With DFT-r2SCAN, we obtain for NaTlO$_2$ (R$\bar{3}$m) a mean atomic volume of 13.4 A^3/atom.

With PET-OMAD-S (machine-learned potential), we obtain for NbRh$_5$ (Cmmm) (ε$_{biax}$ = -2.4% in the (001) plane) a mean atomic volume of 13.6 A^3/atom.

Calculations on Zn$_{24}$Cr$_7$UN$_{32}$ (Cm) with DFT-r2SCAN yield a mean atomic volume of 11.5 A^3/atom.

With DFT-PBEsol, we obtain for Rb$_2$LiScF$_6$ (Fm$\bar{3}$m) a mean atomic volume of 14.3 A^3/atom.